First-principles data

Crystal; Space group; Case; Functional; Remark; Result
tetragonal Au₃Pd₁₂Mn; P4/mmm, tetragonal; substitutional Co impurity at the Pd site (site 5 of 5), 1 out of 24; DFT-PBEsol; -; "density of states within about 0.4 eV of the Fermi level 1.161 states/eV per atom; spin polarisation near the Fermi level -8.29 %; largest spin moment on one atom 3.903 μB"
tetragonal CuPd₃Ca₂Sb₄; P4̄m2, tetragonal; -; DFT (r2SCAN); -; "electrons per atom (filled shells, Sb 5p) 3.8; band centre from the Fermi level (filled shells, Sb 5p) -3.41 eV"
monoclinic SnZnCu₂Te₂Se₂; C2, monoclinic; (110) slab, a half layer of Te termination above Cu; r2SCAN+rVV10; -; work function 5.13 eV
rhombohedral AuBa₂P; R3m, rhombohedral; (112̄0) slab, slab thickness = 11.4 Å; hybrid DFT (HSE06); -; calculated smallest direct gap 1.209 eV
rhombohedral AlZn₃ScO₆; R3m, rhombohedral; -; DFT (r2SCAN); -; mean electron effective mass 0.36 m_e
tetragonal InMgCa; P4/nmm, tetragonal; pressurized to 4 GPa; DFT (r2SCAN); -; lowest optical phonon at the zone centre (negative if imaginary) 78.93 cm⁻¹
Cu2TiSn; P4/mmm; -; DFT (r2SCAN); -; states at Fermi level with spin-orbit coupling 0.41 per eV per atom
RhCuGa2; Fm-3m; -; DFT (r2SCAN); -; volume 13.4 Å³/atom
monoclinic Bi₂Y₄AsSe; P2/m, monoclinic; -; r2SCAN+rVV10; metallic, and in good metals electrons carry most of the heat; "bulk over shear modulus 1.57; longitudinal sound speed 4.33 km/s; transverse sound speed 2.54 km/s; mean sound speed 2.82 km/s; Debye temperature 278 K; minimum lattice thermal conductivity 0.58 W/(m K)"
ZnCr2O4; Fd-3m; -; DFT (r2SCAN); -; "shear modulus 76 GPa; Young's modulus 203 GPa"
monoclinic Sc₆SiSe₂S₃; C2/m, monoclinic; -; DFT (r2SCAN); -; "states at the Fermi level per eV per atom of its element (Sc 3d) 0.74; states at the Fermi level per eV per atom of its element (Si 3p) 0.080; states at the Fermi level per eV per atom of its element (Se 4p) 0.067; states at the Fermi level per eV per atom of its element (S 3p) 0.045"
orthorhombic Pb₄TeSe₃; Cmmm, orthorhombic; -; r2SCAN+rVV10; -; formation energy -0.61 eV/atom